r2SCAN with HSE06 band edges run on rock-salt magnesia, point defect Cr_i finished: transition level above valence band (+3/+2) = 3.07 eV, transition level below conduction band (+3/+2) = 3.47 eV, transition level above valence band (+2/+1) = 3.74 eV, transition level below conduction band (+2/+1) = 2.80 eV, transition level above valence band (+1/0) = 5.75 eV, transition level below conduction band (+1/0) = 0.79 eV